First-principles data

Bi in place of Si at the interface of NiSi2(111) on Si(111), type B, 1.95×10¹⁴ per cm²; r²SCAN (remark: a nearly equal site gives another shift; an idealized interface; this method failed its lab check); energy relative to the main interface site (in place of Si, in the interior of Si) 0.59 eV; energy relative to the main interface site (in place of Si, in the sixth atomic layer of Si) 0.50 eV; energy relative to the main interface site (in place of Si, in the third atomic layer of Si) 0.30 eV; energy relative to the main interface site (in place of Si, in the second atomic layer of Si) 0.15 eV; energy relative to the main interface site (in place of Si, in the first atomic layer of Si) 0.08 eV; energy relative to the main interface site (in place of Si, in the first atomic layer of NiSi2) 0.00 eV
NbWGe2Si2 (P4mm); PBEsol; density of states within about 0.2 eV of the Fermi level 0.259 states/eV per atom; shear modulus (Hill average) 151.6 GPa; Young's modulus (Hill average) 358.3 GPa; elastic constant C11 312.6 GPa; elastic constant C12 141.8 GPa; elastic constant C13 95.04 GPa
Cl₃CoCu (C2/m, #12); r²SCAN+U+rVV10; mean Bader charge (Cu) 0.69 e; mean Bader charge (Co) 1.19 e; mean Bader charge (Cl) -0.63 e
monolayer WSi2N4 on Au(100); r²SCAN+rVV10; unrelaxed work of separation 0.487 J/m²; spacing 3.114 Å; work function of the contact 5.141 eV; change of vacuum level on adding the sheet -0.786 eV
Cmcm DyCl3(021) on I-4 Cu2ZnSnS4(100); r²SCAN+rVV10; interface dipole 0.0522 eV
Sr2AuCu3As4 (P-4m2), P substituting for As (site 1 of 3), 1 in 16; r²SCAN+SOC; density of states within about 0.4 eV of the Fermi level 0.337 states/eV per atom
AgF₇Ir (Pnma, #62); r²SCAN; mean Bader charge (Ag) 1.27 e; mean Bader charge (Ir) 2.56 e; mean Bader charge (F) -0.55 e
CCl₂Pa₂ (R3̄m, #166); r²SCAN+rVV10; layer strain when freed 0.0 %; layer spacing in the crystal 9.49 Å; shortest contact between layers 3.60 Å
SrMnIrSi2 (I-4m2); r²SCAN; states at the Fermi level per eV per atom of its element (Sr 4d) 0.27; states at the Fermi level per eV per atom of its element (Mn 3d) 0.51; states at the Fermi level per eV per atom of its element (Ir 5d) 0.41; states at the Fermi level per eV per atom of its element (Si 3p) 0.20
AuBiIn (C2/m, #12); r²SCAN+rVV10; electrons per atom (filled shells, Au 5d) 9.6; band centre from the Fermi level (filled shells, Au 5d) -5.15 eV; electrons per atom (filled shells, In 5s) 1.3; band centre from the Fermi level (filled shells, In 5s) -5.73 eV; electrons per atom (filled shells, In 5p) 2.0; band centre from the Fermi level (filled shells, In 5p) -3.79 eV
CoFe₆W (Fmmm, #69); LDA; density of states within about 0.2 eV of the Fermi level 1.474 states/eV per atom; largest spin moment on one atom 0.000 μB
AgGaS2 (P-4m2); PBEsol; bulk modulus 74 GPa [expt.: AgGaS2 (chalcopyrite, I-42d): bulk modulus 67 GPa]